Computed values

crystal, symmetry, system, theory, result
La2Sc2O5, Imma, "(101) surface, ending in La4O3 over 2 O and, on the other side, ending in 2 O over Sc4O3", r2SCAN, average surface energy 1.10 J m⁻²; average tensile surface stress (τ11 + τ22)/2 0.7 N/m
Cu2(PO4)F, C2/c, "(20-1) surface, ending in O over F", r2SCAN, average surface energy 0.63 J m⁻²; energy of occupied surface states above the valence band maximum 0.26 eV; unoccupied surface-state position below the conduction band edge 0.19 eV; average tensile surface stress (τ11 + τ22)/2 1.2 N/m
Pt5P2, "C2/c, No. 15", "(110) facet, Pt termination above Pt and P and, on the other side, P termination above Pt", r2SCAN, average surface energy 1.46 J m⁻²; average tensile surface stress (τ11 + τ22)/2 1.8 N/m
Ta3ZnN, "Cmcm, No. 63", "(001) facet, TaZn termination above Ta and, on the other side, Ta termination above N", r2SCAN, average surface energy 2.49 J m⁻²; average tensile surface stress (τ11 + τ22)/2 5.4 N/m
Ta5Al3C, "P6_3/mcm, No. 193", "(10-11) facet, Ta2C termination above TaAl and, on the other side, TaAl termination above TaAl and TaAl", r2SCAN, average surface energy 2.67 J m⁻²; average tensile surface stress (τ11 + τ22)/2 2.1 N/m
La3B2N4, "Immm, No. 71", "(011) facet, La termination above N and, on the other side, N termination above La", r2SCAN, average surface energy 1.46 J m⁻²; average tensile surface stress (τ11 + τ22)/2 -0.5 N/m
Ba7Al4Ge9, Fmm2, "(131) surface, ending in Ge over Ge and Ba and, on the other side, ending in Ba over Ba and BaAlGe", r2SCAN, average surface energy 0.63 J m⁻²; average tensile surface stress (τ11 + τ22)/2 0.7 N/m
LaRhSi2, Cmcm, "(010) surface, ending in half a plane of Si over La and, on the other side, ending in half a plane of Si over Si", r2SCAN, average surface energy 1.57 J m⁻²; average tensile surface stress (τ11 + τ22)/2 0.0 N/m